Calculated properties

CsPuO4 (space group No. 14)
functional: r2SCAN+U
energy above the ground-state hull: 0.0 meV per atom
density: 6.61 g/cm^3